DFT results

| formula | symmetry | theory | result |
|---|---|---|---|
| C6H9IS3 | P-1, #2 | r²SCAN+rVV10 shifted to the HSE06 gap | energy at which direct absorption first reaches 1 per micrometre 3.78 eV; calculated excess of the optical onset over the energy gap 0.07 eV; energy at which direct absorption first reaches 10 per micrometre 4.05 eV; direct-transition absorption coefficient α(589 nm) 0.00 per μm; ideal solar cell efficiency for a 0.5 μm thick absorber with direct absorption only 0.3 % |
| Y6IrCl10 | P-1, #2 | r²SCAN+rVV10 | minimum yttrium–iridium bond distance d_min 2.62 angstrom; minimum yttrium–chlorine bond distance d_min 2.66 angstrom |